Computed values

According to hybrid DFT (HSE06), C14H6Ag2N2O10U (P-1) has a calculated band gap of 3.5 eV. According to hybrid DFT (HSE06), NpPtSb (F-43m) has a calculated band gap of 0.5 eV. At the DFT (PBEsol) level, VAu2 (Cmcm) (+3.6% biaxial strain in the (010) plane) shows a calculated band gap of 0.0 eV. At the DFT (r2SCAN) level, Ba2Mg2GeSi (P4mm) shows a calculated band gap of 0.0 eV.